Computed values

With DFT (r2SCAN), we obtain for Li2Mn2N3 in C2/m a heat of formation of -0.54 eV per atom. With AM05, we obtain for CsKNbVN4 in Pmm2 (2 + 2 superlattice) (remark: doubtful: it includes the strain energy of another functional's geometry) a heat of formation of -0.74 eV per atom.